We ran r2SCAN on Sc4Co3Rh [Pmmm, no. 47] and found that its energy above hull (E_hull) is 4 meV/atom, its cohesive energy of the solid is 4.95 eV atom⁻¹, its Fermi-level density of states is 0.27 per eV per atom, its bare electronic specific heat coefficient γ is 5.04 mJ/(mol K²) and its ρ is 6.04 g/cm3. When Rh4B3 [R-3m, no. 166] is calculated with r2SCAN, the energy above hull (E_hull) is 0.0 meV/atom, the cohesive energy of the solid is 6.16 eV atom⁻¹, the Fermi-level density of states is 0.43 per eV per atom, the bare electronic specific heat coefficient γ is 7.14 mJ/(mol K²) and the ρ is 9.65 g/cm3. We ran r2SCAN on Ni2ZnB [C2/m] and found that its energy above hull (E_hull) is 1 meV/atom, its cohesive energy of the solid is 4.53 eV atom⁻¹, its Fermi-level density of states is 0.34 per eV per atom, its bare electronic specific heat coefficient γ is 3.20 mJ/(mol K²) and its ρ is 8.15 g/cm3. When CrPd9Sb2 [P4/mmm] is calculated with r2SCAN, the energy above hull (E_hull) is 34 meV/atom, the cohesive energy of the solid is 4.09 eV atom⁻¹, the Fermi-level density of states is 0.53 per eV per atom, the bare electronic specific heat coefficient γ is 14.9 mJ/(mol K²), the ρ is 11 g/cm3 and the formation energy with SOC is -0.298 eV atom⁻¹. We ran r2SCAN on Ta2FePd [P4/mmm, no. 123] and found that its energy above hull (E_hull) is 120 meV/atom, its cohesive energy of the solid is 6.28 eV atom⁻¹, its Fermi-level density of states is 0.58 per eV per atom, its bare electronic specific heat coefficient γ is 5.48 mJ/(mol K²), its ρ is 14.25 g/cm3 and its formation energy with SOC is -0.116 eV atom⁻¹. When CaTi4S8 [R-3m] is calculated with r2SCAN, the energy above hull (E_hull) is 0.0 meV/atom, the cohesive energy of the solid is 5.13 eV atom⁻¹, the Fermi-level density of states is 0.43 per eV per atom, the bare electronic specific heat coefficient γ is 13.3 mJ/(mol K²) and the ρ is 2.94 g/cm3. When La3Au2Sn2 [C2/m, no. 12] is calculated with r2SCAN, the energy above hull (E_hull) is 22 meV/atom, the cohesive energy of the solid is 4.51 eV atom⁻¹, the Fermi-level density of states is 0.79 per eV per atom, the bare electronic specific heat coefficient γ is 12.95 mJ/(mol K²), the ρ is 8.53 g/cm3 and the formation energy with SOC is -0.928 eV atom⁻¹. When Mn2Co2RhPtAl2 [P-4m2, no. 115] is calculated with r2SCAN, the energy above hull (E_hull) is 49 meV/atom, the cohesive energy of the solid is 4.92 eV atom⁻¹, the Fermi-level density of states is 0.31 per eV per atom, the bare electronic specific heat coefficient γ is 5.76 mJ/(mol K²), the ρ is 9.33 g/cm3 and the formation energy with SOC is -0.641 eV atom⁻¹.